First-principles data

Formula & Space group & Functional & Remark & Energy of mixing from Zr2TaNb2N5 and Hf2TaNb2N5 in the Imm2 structure [meV/atom] \\
\hline
Nb2TaZrHfN5 & Imm2, #44 & SCAN & doubtful: it includes the strain energy of another functional's geometry & -0.584 \\